Computed values

thallium bromide (TlBr) in Cmcm, orthorhombic, sheet, 1-layer-thick film
functional: DFT (LDA)
surface electron affinity (EA): 2.7 eV

monolayer lead(II) oxide stacked on monolayer tin diselenide
functional: HSE06 with r2SCAN's spin-orbit shift
remark: unreliable, as it has next to no gap
computed E_g(SnSe2): 1.45 eV
computed E_g(PbO): 3.56 eV

FePd2 in I4/mmm, tetragonal, (001) face, Pd-terminated, with Fe beneath
functional: DFT-r2SCAN
vacuum work function: 4.6 eV

Fr2Pd3Po4 in Fmmm
functional: r2SCAN+rVV10
zz component of the Fr electric-field-gradient tensor in its principal axis system: 16.1 ×10²¹ V/m²
(V_xx − V_yy)/V_zz at the Fr site: 0.49
zz component of the Po electric-field-gradient tensor in its principal axis system: 9.32 ×10²¹ V/m²
(V_xx − V_yy)/V_zz at the Po site: 0.38

MgHfN2 in R-3m, rhombohedral, at 600 kelvin
functional: DFT-r2SCAN
size of cubic forces relative to harmonic forces in per cent for classical thermal motion: 17
four-phonon scattering as a percentage of all scattering of heat-carrying phonons: 12
percentage of lattice thermal conductivity from wave-like tunnelling: 5

Ba6GaGe2 in Immm, orthorhombic
functional: DFT-r2SCAN
E_form: -0.5 eV atom⁻¹

strontium indium sulfide (SrIn2S4) in Fddd, orthorhombic, Mg substituting for In (MgIn), site multiplicity 32, Wyckoff letter h, frac. coords 0.09 0 0.95
functional: r2SCAN+rVV10 with HSE06 band edges
remark: further charges may be stable
zero-phonon line (ZPL) for electron capture at q = 0: 2.47 eV
lattice relaxation energy for electron capture by the 0 charge state: 0.77 eV
mean phonon energy ħω for electron capture at q = 0: 25 meV
lower bound to the Huang-Rhys S factor for electron capture at a centre in charge state 0: 30.5
classical activation energy for non-radiative electron capture by a centre of charge 0: 0.93 eV
PL peak position for radiative electron capture by the 0 charge state: 1.70 eV

Ni2PtCu in I-4m2, tetragonal
functional: DFT-r2SCAN
shortest Ni–Cu bond length: 2.57 Å
closest Ni–Ni contact distance: 2.57 Å
shortest Ni–Pt bond length: 2.57 Å

Mg2Al2Se5 in P-3m1, Se on Al's site, in the growth that favours it most
functional: r2SCAN+rVV10 with HSE06 band edges
remark: further charges may be stable
formation energy at the VBM for charge state +1: 1.20 eV
formation energy at the VBM for charge state 0: 1.20 eV
formation energy at the VBM for charge state -1: 1.92 eV
formation energy at the VBM for charge state -2: 3.58 eV
formation energy at the VBM for charge state -3: 5.12 eV

PbSb2O6-type calcium metaantimonate, Li substituting for Ca (LiCa)
functional: r2SCAN with HSE06 band edges
acceptor level (−/0) above E_v: 1.38 eV
acceptor level (−/0) below E_c: 3.41 eV

Mg2Ni3In3 in P63/mcm, hexagonal
functional: DFT-r2SCAN
ω_p: 3.82 eV
root mean square (RMS) electron velocity on the Fermi surface: 5.58 ×10⁵ m/s
resistivity–mean free path product (ρλ): 20.5 ×10⁻¹⁶ Ω m²
minimum plasma energy ħω_p: 3.81 eV
largest intraband plasma frequency: 3.86 eV
resistivity scaling figure of merit ρλ for the best axis: 18.1 ×10⁻¹⁶ Ω m²

LaCoRhGe2 in I-4m2, tetragonal
functional: DFT-r2SCAN
zz component of the La electric-field-gradient tensor in its principal axis system: -6.31 ×10²¹ V/m²
(V_xx − V_yy)/V_zz at the La site: 0.05
abs(C_Q) for La: 31.4 MHz
highest La NQR frequency: 6.73 MHz
zz component of the Co electric-field-gradient tensor in its principal axis system: -0.69 ×10²¹ V/m²
(V_xx − V_yy)/V_zz at the Co site: 0.33

IrRe3 in Pm-3m, cubic
functional: RPA@r2SCAN
E_form: -0.1 eV atom⁻¹

Cu2SiS3 in Cmc21, orthorhombic, -1% equibiaxial strain in (001)
functional: PBE0-1/3
lowest q = 0 optical phonon frequency ν_opt (minus sign if imaginary): 66.81 cm^-1

ScPdNiGa in F-43m, cubic, Ta substituting for Sc (TaSc), 1 of 8 replaced
functional: r2SCAN+SOC
substitution energy E_sub: 1.2 eV

Ca2Au2Al in C2/c, monoclinic
functional: DFT-r2SCAN
shortest Au–Al bond length: 2.62 Å
shortest Ca–Au bond length: 3.11 Å